| Compound | Symmetry | Case | Theory | Change in distance of the outermost Sc atoms from the slab midplane on relaxation [Å] | Change in distance of the outermost Hf atoms from the slab midplane on relaxation [Å] |
|---|---|---|---|---|---|
| Zr₃Hf₂ScN₆ | C2/m | (0 0 1) facet, outermost layer a half-occupied layer of ScHf₂, subsurface 3 N | DFT (r2SCAN) | -0.13 | -0.24 |